{"formula": "Ag5Au4Al2", "sg": "P2/m", "xc": "DFT (r2SCAN)", "mean Bader charge (Ag) [e]": 0.08, "mean Bader charge (Au) [e]": -1.03, "mean Bader charge (Al) [e]": 1.86}